Simulation summary

Task: estimate the the Boltzmann equation for a metal (r²SCAN, scaled by Ziman's formula, with PBEsol's spin-orbit correction) result for HfZr2C (R-3m).
Answer: phonon-limited resistivity at 77 K from the Ziman formula (r2SCAN, including any spin-orbit correction) 9.47 μΩ·cm

Q: What does the Boltzmann equation for a metal (r²SCAN, scaled by Ziman's formula, with PBEsol's spin-orbit correction) give for AcGe₂ (I4₁/amd)?
A: The phonon-limited resistivity at 77 K from the Ziman formula (r2SCAN, including any spin-orbit correction) is 14.16 μΩ·cm.

Task: estimate the the Boltzmann equation for a metal (r²SCAN, scaled by Ziman's formula, with PBEsol's spin-orbit correction) result for Hf₂Ge (I4/mcm).
Answer: phonon-limited resistivity at 77 K from the Ziman formula (r2SCAN, including any spin-orbit correction) 4.22 μΩ·cm

Q: What does the Boltzmann equation for a metal (r²SCAN, scaled by Ziman's formula, with PBEsol's spin-orbit correction) give for Hf₂NbSi₂ (P4/mbm)?
A: The phonon-limited resistivity at 77 K from the Ziman formula (r2SCAN, including any spin-orbit correction) is 2.17 μΩ·cm.

Task: estimate the the Boltzmann equation for a metal (r²SCAN, scaled by Ziman's formula, with PBEsol's spin-orbit correction) result for Ca₂Th₃BAs₃ (P6₃/mcm) (spin-orbit: if heavy).
Answer: phonon-limited resistivity at 77 K from the Ziman formula (r2SCAN, including any spin-orbit correction) 29.47 μΩ·cm